DFT results

1. KBaNi4P4 [Cmmm]: r2SCAN total magnetic moment 0.00 μB/formula unit
2. FePt3Cu2 [Cmmm]: HSE06 (remark: other calculations of this phase find no net moment) total magnetic moment 4.43 μB per formula unit
3. CsCl-type CoTi: LDA total spin moment 0.00 μB/formula unit
4. O6Ti2V [P42/mnm]: r2SCAN+U magnetic moment per formula unit 0.00 μB
5. AsC2GaMn4 [P-6m2]: SCAN (remark: other calculations of this phase find no net moment) magnetic moment 9.03 μB per formula unit
6. Al2HgO4 [Fd-3m]: r2SCAN total spin moment per formula unit 0.00 μB
7. HfK3Pu2Se6 [C2/m]: r2SCAN+rVV10 magnetic moment per formula unit 11.00 μB
8. CuNi15Sn4 [P4/mmm]: r2SCAN net moment per formula unit 3.10 μB
9. Fe5GdHf4 [P4/mmm]: r2SCAN (remark: the magnetic order is undecided) net magnetic moment per f.u. 3.91 μB
10. CuGeInS4 [I-4]: r2SCAN+rVV10 M_tot 0.00 μB per formula unit
11. Li3Ag2Al5S10 [I-4]: r2SCANh magnetic moment per formula unit 0.00 μB
12. CoNiPd2 [P-6m2]: r2SCAN (remark: doubtful: two programs disagree under PBEsol; another spin order may be lower) total magnetic moment per formula unit 3.35 μB
13. Zr4FeNi [P4/mmm]: r2SCAN+SOC (remark: another spin order may be lower) magnetic moment per formula unit 1.29 μB
14. germanium monophosphide (GeP) [P63/mmc]: r2SCAN+rVV10 net magnetic moment per f.u. 0.00 μB
15. MoTe4V [P-6m2]: optB86b-vdW net moment 0.87 μB/formula unit
16. Au2Nb3 [I4/mmm]: PBE net magnetic moment 0.00 μB per formula unit
17. cobaltous perchlorate (Co(ClO4)2) [R-3]: r2SCAN+rVV10 (remark: the magnetic order is undecided) magnetic moment 3.00 μB per formula unit
18. Al4GaSb5 [Imm2]: HSE06 magnetic moment 0.00 μB per formula unit
19. SbSc2Se [Pbam]: r2SCAN M_tot 0.00 μB per formula unit
20. calcium difluoride (CaF2) [P-62m]: PBE total spin moment per formula unit 0.00 μB
21. Cs2Pb2O5 [C2/m]: r2SCAN total magnetic moment per formula unit 0.00 μB
22. FePtCu [Imm2]: HSE06 magnetic moment per formula unit 3.68 μB
23. CuIn2K2Pr3S6Se [P3m1]: r2SCAN+rVV10 (remark: 4f moments left out) net magnetic moment 0.00 μB/formula unit
24. AlTh2 [I4/mcm]: r2SCAN magnetic moment 0.00 μB per formula unit
25. NbMo2Al [Ama2]: r2SCAN+rVV10 total magnetic moment 0.00 μB/formula unit
26. Tm3Re [Pnma]: r2SCAN (remark: 4f moments left out) magnetic moment 0.00 μB per formula unit
27. GaMoO4 [C2/m]: r2SCAN+rVV10 net moment 0.00 μB/formula unit
28. WO3 [P21/c]: r2SCAN+rVV10 magnetic moment 0.00 μB per formula unit
29. HfNb2O8Ti [Pmmm]: PBEsol total spin moment per formula unit 0.38 μB
30. dithorium oxide phosphate (Th2O(PO4)2) [Cmce]: r2SCAN net moment 0.00 μB/formula unit
31. CPb5Tl2Zr2 [P-3m1]: r2SCAN total spin moment 0.00 μB/formula unit
32. Br6KMo [C2/c]: r2SCAN+U+rVV10 magnetic moment per formula unit 1.00 μB